With r2SCAN+U and PBEsol+U, we obtain for hexagonal MnInO$_{3}$ (P6$_{3}$/mmc, No. 194) a static ε$_{r}$ of 21.

With r2SCAN+D3(BJ), we obtain for tetragonal Cs$_{2}$LiAuF$_{6}$ (I4/mmm, No. 139) (shear strain of +2.25% between the [110] and [001] directions) a static ε$_{r}$ of 10.